compound  space group  system  method  remark  result
Ti4GeSi  P4/mcc  -  DFT (r2SCAN)  -  incompressibility 144 GPa
PdFe3Hf4  Pmmm  -  DFT (r2SCAN)  -  net magnetization 0.17 T; spin polarization P at the Fermi energy 20 %
MnMgCa3O6  R-3c  -  hybrid DFT (HSE06)  -  computed direct band gap 4.49 eV
MgCaGe (100)  Pnma  14.8 Å film  GW (G0W0 from r2SCAN)  -  computed smallest valence-to-conduction band gap at the same k-point 0.599 eV
ZnBaAs2  I4/mmm  -  r2SCAN+rVV10  -  Zn quadrupolar coupling constant CQ (absolute value) 2.70 MHz; highest ν_NQR(Zn) 0.809 MHz
Bi2Sr4O  I4/mmm  -  r2SCAN+rVV10  has imaginary modes; without LO-TO splitting  top zone-centre optical mode 289 cm⁻¹
SrCaSi4  I-4m2  -  DFT (r2SCAN)  -  ρ × λ (worst axis) 33.6 ×10⁻¹⁶ Ω m²
W2AgErO8  C2/m  -  r2SCAN shifted to the HSE06 gap  -  real part of the refractive index for E ∥ b at 589 nm 2.18; principal refractive index at 589 nm (axis inclined 16° to c) 2.20; refractive index at 589 nm in a direction 21° from the a axis 2.23